DFT results

Ta2AlC MAX phase by vdW-DF-cx (remark: the same as without the splitting, since it is a metal in vdW-DF-cx) → highest phonon at Γ with LO-TO splitting 677 cm⁻¹